r²SCAN predicts that Al1 P1 Se1 Zn1 (space group R3m, no. 160) has a refractive index for light polarized perpendicular to the c axis of 2.603 and a refractive index for light polarized along the c axis of 2.641.